First-principles data

compound; symmetry; system; experimental value; method; electronic heat capacity coefficient γ [mJ/(mol K²)]
triiron aluminide (Fe3Al); Cmcm, orthorhombic; -; -; PBEsol+DMFT; 71.76
tetragonal perovskite monostrontium ruthenate (SrRuO3); I4/mcm, tetragonal; +0.5% isotropic strain within the (110) plane; unstrained SrRuO3 (Pnma): Sommerfeld coefficient = 33 mJ/(mol K²); PBEsol+DMFT; 38.885
Mg₂Sc₂Ni; Fmmm, orthorhombic; -; -; PBEsol+DMFT; 7.265
MnRu₂Co; I4/mmm, tetragonal; constrained to the MnFe₂Co lattice; -; PBEsol+DMFT; 19.792
CoAl2; Fm-3m; -; -; PBEsol+DMFT; 5.619
CaVMnP₂; I-4m2, tetragonal; -; -; PBEsol+DMFT; 34.835
ZrMoSi₂C₄; P3m1, trigonal; P3m1 atomic arrangement with 40% mixed pairs; -; PBEsol+DMFT; 3.920
Hf₄MnCu; P4/mmm, tetragonal; -1% strain applied along the [100] axis; -; PBEsol+DMFT; 30.480
ScZrNi₄Al₂; P-6m2, hexagonal; -; -; PBEsol+DMFT; 16.016
RhCo₆; C2/m, monoclinic; -; -; PBEsol+DMFT; 79.31
Hf₂MnRh; -; (110)-oriented film, t ≈ 9 Å, outermost Mn atoms replaced with Ir; -; PBEsol+DMFT; 4.652
Mo₂Co; I4/mcm, tetragonal; -; -; PBEsol+DMFT; 9.738